[DFT-r2SCAN] cubic Mn₂CrGe (F4̄3m, cubic): mean Bader charge (Mn) = 0.29 e, mean Bader charge (Cr) = 0.44 e, mean Bader charge (Ge) = -1.03 e
[r2SCAN+rVV10] tetragonal RbAg₂SbS₄ (I4̄2m, tetragonal): mean electron mass = 0.27 electron masses